Simulation summary

MACE-MPA-0 (machine-learned potential) predicts that Cd2TiSiO6 (space group Fm-3m) has a unit cell volume of 419.6 Å³ and a number of atoms in the cell of 40.
DFT (LDA) gives wurtzite GaSb (space group P63mc) a volume of the unit cell (Z = 2) of 112.4 Å³.
r²SCAN+D3(BJ)-ATM gives SrZnWO₅ (space group C2/c, no. 15) a volume of the conventional unit cell of 430.5 Å³ and a number of atoms in the cell of 32.
PET-OMat-S (machine-learned potential) gives Li18Si5Ge3 (space group P3m1) a conventional cell volume (26 atoms) of 393.7 Å³.
DFT (r2SCAN) gives VSi₁₇N₂₄ (space group Pm, no. 6) a unit cell volume of 442.7 Å³ and a number of formula units Z of 1.
r²SCAN+SOC predicts that MoRh6Ga (space group P4/mmm) has a volume of the conventional unit cell (8 atoms) of 111.1 Å³.
DFT (LDA) gives AgInTe₂ (space group C2/m, no. 12) a unit cell volume of 205.8 Å³, a number of atoms in the cell of 8 and a volume per atom of 25.73 Å³.
DFT (r2SCAN) predicts that Ga₂Al₃As₅ (space group I4̄m2, no. 119) has a volume of the unit cell of 456.7 Å³, a number of atoms in the cell of 20 and a volume per atom of 22.83 Å³.
r²SCAN+rVV10 predicts that CsClO₃ (space group R3m, no. 160) has a unit cell volume (hexagonal axes, 15 atoms) of 279.9 Å³.
r²SCAN+rVV10 gives W₃MoSe₈ (space group P6̄m2, no. 187) a unit-cell volume of 247.9 Å³ and a number of formula units Z of 1.
GFN1-xTB (tight binding) gives Ge₅Si₃ (space group P4̄m2, no. 115) a cell volume of 186.7 Å³ and a number of atoms in the cell of 8.
PET-MAD-S 1.6 (machine-learned potential) predicts that MoC (space group F-43m) has a cell volume (Z = 4) of 102.6 Å³.
MS-B86bl gives Cu₃Cd (space group Pm3̄m, no. 221) a unit-cell volume (Z = 1) of 53.96 Å³ and a volume per atom of 13.49 Å³.
DFT (r2SCAN) gives Mg₂Ni₂Ge (space group Immm, no. 71) a unit cell volume of 151.0 Å³ and a number of atoms in the cell of 10.
DFT (LDA) gives VWN2 (space group Pmm2) a unit cell volume (4 atoms) of 36.33 Å³.
DFT (r2SCAN) gives Y4N (space group C2/c) a unit cell volume (Z = 4) of 572.1 Å³.
PET-OMAD-S (machine-learned potential) gives Ag₁₁CuSn₄ (space group Fmm2, no. 42) a unit cell volume of 1137 Å³ and a number of atoms in the cell of 64.
DFT (PBEsol) gives Sr₂PdCd (space group P4/mmm, no. 123) a cell volume of 110.9 Å³ and a number of atoms in the cell of 4.
DFT (r2SCAN) gives CuAu-ordered Ga₂AsP (space group P4̄m2, no. 115) a cell volume (4 atoms) of 86.73 Å³ and a volume per atom of 21.68 Å³.
PET-OMAD-S (machine-learned potential) gives CaHf₂Ir₂ (space group Fmmm, no. 69) a unit cell volume of 428.9 Å³ and a number of atoms in the cell of 20.
DFT (r2SCAN) gives SrCaAu2Sb2 (space group Cm) a cell volume V of 330.3 Å³, a number of formula units Z of 2 and a volume per atom of 27.52 Å³.
SevenNet-l3i5 (machine-learned potential) gives CoNiCu4 (space group R-3m) a unit cell volume (hexagonal axes) of 243.4 Å³, a number of atoms in the cell of 18 and a volume per atom of 13.52 Å³.
DFT (PBEsol) gives PdPt₃O₂Cl₄ (space group C2/m, no. 12) a unit cell volume of 404.8 Å³ and a number of atoms in the cell of 20.
DFT (r2SCAN) predicts that Ca₅Si₂IF (space group I4/mcm, no. 140) has a cell volume V of 981.7 Å³ and a number of atoms in the cell of 36.